{"compound": "K/CdSe (000-1) interface", "method": "r2SCAN with HSE06 band edges", "remark": "this method failed a lab check: a barrier's change between two contacts on one III–V crystal; this method failed a lab check: a barrier's change between two nitrides or other such compounds on Si or Ge", "electron injection barrier [eV]": -0.40, "hole injection barrier [eV]": 1.81}
{"compound": "tetragonal CoFe2Ti3", "space_group": "#123", "method": "DFT (r2SCAN)", "lightness in the CIE L*a*b* color space": 78, "CIELAB a* (+ red, − green)": 2, "b* coordinate in CIELAB colour space": 1, "chroma C*": 2}
{"compound": "cubic Zr6Y2N7", "space_group": "#225", "method": "DFT-PBEsol", "rigidity modulus [GPa]": 142, "elastic modulus (E) [GPa]": 349}
{"compound": "rhombohedral LaSb5O12", "space_group": "#166", "system": "F substitutional on O (F_O), site 18h at 0.12 0.88 0.13", "method": "r2SCAN with HSE06 band edges", "ZPL for capture of a valence-band hole (initial charge state -1) [eV]": 3.26, "Franck–Condon relaxation energy on hole trapping by the -1 charge state [eV]": 1.19, "average phonon energy for hole capture in charge state -1 [meV]": 54, "Huang–Rhys factor (lower bound) for hole capture in the -1 charge state": 22.1, "classical NMP hole-capture barrier (initial charge state -1) [eV]": 0.89, "emission peak energy for radiative hole capture in charge state -1 [eV]": 2.06}
{"compound": "orthorhombic Ga2InN3", "space_group": "#36", "system": "at 300 K", "method": "DFT (r2SCAN)", "frequency below which phonons contribute 50% of κL [1/cm]": 72, "frequency below which phonons contribute 90% of κL [1/cm]": 195}
{"compound": "α-Al2O3", "space_group": "#167", "system": "Ca substitutional on Al paired with an Al-site vacancy (Ca_Al–V_Al)", "method": "PBE0", "remark": "Ca_Al–v_Al(+3) can rearrange into a lower defect; the host may rearrange around Ca_Al–v_Al(+3); Ca_Al–v_Al(+2) can rearrange into a lower defect; the host may rearrange around Ca_Al–v_Al(+2); Ca_Al–v_Al can rearrange into a lower defect", "(2+/3+) level relative to the valence band maximum [eV]": 0.49}
{"compound": "trigonal RhPtMnO6", "space_group": "#163", "method": "DFT (r2SCAN)", "3d orbital population per Mn atom (occupied states)": 4.9, "EF-referenced center of mass of the occupied Mn 3d partial DOS [eV]": -3.92, "5d orbital population per Pt atom (occupied states)": 7.5, "EF-referenced center of mass of the occupied Pt 5d partial DOS [eV]": -4.66, "4d orbital population per Rh atom (occupied states)": 7.0, "EF-referenced center of mass of the occupied Rh 4d partial DOS [eV]": -3.39}
{"compound": "orthorhombic IrNi3Y3", "space_group": "#63", "method": "DFT (r2SCAN)", "avg. Bader vol. (Y) [Å^3]": 16.0, "avg. Bader vol. (Ni) [Å^3]": 18.8, "avg. Bader vol. (Ir) [Å^3]": 25.9}
{"compound": "Sc2MgGeC", "space_group": "P4/mmm", "method": "DFT (r2SCAN)", "ħω_p (intraband, unscreened) [eV]": 1.93, "minimum unscreened plasma energy over polarizations [eV]": 1.80, "lowest plasmon frequency [eV]": 8.24, "solar absorptance αs (opaque) [%]": 53, "fraction of daylight transmitted by a 10-nm-thick film [%]": 22, "spectral extent of optical hyperbolicity [eV]": 0.00}
{"compound": "cubic CrBa2SbO6", "space_group": "#225", "system": "+1.5% biaxial strain in the (111) plane", "method": "DFT-PBEsol", "remark": "doubtful: two programs disagree under PBEsol", "min. optical phonon freq. at Γ (imag. as negative) [1/cm]": -70.85}
{"compound": "tetragonal ordered BeTe0.5Se0.5", "space_group": "#122", "system": "n-type carriers", "method": "HSE06 + spin-orbit coupling", "thermoelectric power (TEP) at 600 K with doping of 1e+18 per cubic centimetre [μV/K]": -562, "thermoelectric power (TEP) at 600 K with doping of 1e+19 per cubic centimetre [μV/K]": -365, "thermoelectric power (TEP) at 600 K with doping of 1e+20 per cubic centimetre [μV/K]": -179, "thermoelectric power (TEP) at 600 K with doping of 1e+21 per cubic centimetre [μV/K]": -54}
{"compound": "rhombohedral Pu3ScLi4Se8", "space_group": "#166", "method": "DFT (r2SCAN)", "total magnetic moment per atom [Bohr magnetons per atom]": 0.94}
{"compound": "orthorhombic GaPd2Pr", "space_group": "#62", "method": "DFT (r2SCAN)", "N(EF) [per eV per atom]": 0.46}
{"compound": "tetragonal Cu3Si", "space_group": "#139", "method": "DFT (r2SCAN)", "bulk modulus K [GPa]": 164}
{"compound": "tetragonal Sn2Mg2Sr", "space_group": "#139", "system": "-1.2% uniaxial strain along [110]", "method": "hybrid DFT (HSE06)", "min. optical phonon freq. at Γ (imag. as negative) [1/cm]": 40.95}
{"compound": "MoRu3Ga2", "space_group": "P4/mmm", "method": "DFT (r2SCAN)", "imaginary part of the interband dielectric function at 3 eV": 22, "imaginary part of the interband dielectric function at 5 eV": 10}